RbFeSe2 [Immm] / r2SCAN+rVV10 / formation enthalpy: -0.92 eV per atom
K4CdSb2 [R-3m, rhombohedral] / DFT (LDA) (remark: doubtful: it includes the strain energy of another functional's geometry) / formation enthalpy: -0.41 eV per atom
Li2RuSi [P4_2/mmc, tetragonal] / DFT (r2SCAN) / formation enthalpy: -0.34 eV per atom
TlAuTe2 [P4/mbm, tetragonal] / DFT (PBE) / formation enthalpy: -0.18 eV per atom
La2SI2 [R-3m, rhombohedral] / r2SCAN+rVV10 / formation enthalpy: -2.02 eV per atom
ZrHfC [R3m, rhombohedral] / DFT (PBEsol) / formation enthalpy: -0.70 eV per atom
Cu3Au-type TaIr3 / DFT (PBEsol) / formation enthalpy: -0.69 eV per atom
Pd2As [Fm-3m, cubic] / DFT (PBEsol) / formation enthalpy: -0.32 eV per atom